Calculated properties

Q: What does r2SCAN+U give for Mn3Ga2O8 [C2/m] (at 600 K)?
A: The lattice thermal conductivity (a) is 4.5 W/(m K), the lattice thermal conductivity (b) is 7.7 W/(m K) and the lattice thermal conductivity (c) is 4.4 W/(m K).

Q: What does r2SCAN+U give for Rh2O3(II)-type Fe2O3 (at 300 K)?
A: The lattice thermal conductivity is 8.7 W/(m K), the isotopically pure lattice thermal conductivity is 8.8 W/(m K), the lattice thermal conductivity in 100 nm grains is 5.9 W/(m K), the lattice thermal diffusivity is 2.7 mm²/s, the isochoric heat capacity is 3.24 MJ/(m³ K) and the heat capacity weighted anharmonic linewidth percent of frequency is 2.3.
In the lab, Fe2O3 (R-3c) shows a thermal conductivity of 15 W/(m K) (298 K).

Task: estimate the DFT-r2SCAN result for AgScW2O8 (silver scandium tungsten oxide) [No. 15] (at 300 K).
Answer: lattice thermal conductivity (a) 3.1 W/(m K), lattice thermal conductivity (b) 2.3 W/(m K) and lattice thermal conductivity (c) 5.2 W/(m K)

Task: estimate the DFT-r2SCAN result for CaTe2O5 [Pbcn] (at 300 K).
Answer: lattice thermal conductivity 1.3 W/(m K), isotopically pure lattice thermal conductivity 1.3 W/(m K), lattice thermal conductivity in 100 nm grains 1.1 W/(m K), lattice thermal diffusivity 0.69 mm²/s, isochoric heat capacity 1.88 MJ/(m³ K) and heat capacity weighted anharmonic linewidth percent of frequency 3.3